Simulation summary

According to derived from the RPA on the spins' coupling (on r2SCAN+U's orbitals), F6MoTl2 [P-3m1] (remark: too small to rank the orders) has a lead of the best antiparallel order over parallel spins by the RPA of 0.3 meV per magnetic atom.
At the derived from the RPA on the spins' coupling (on r2SCAN+U's orbitals) level, CuF6Sr2 [Cmce] (remark: too small to rank the orders) shows a lead of the best antiparallel order over parallel spins by the RPA of 0.0 meV per magnetic atom.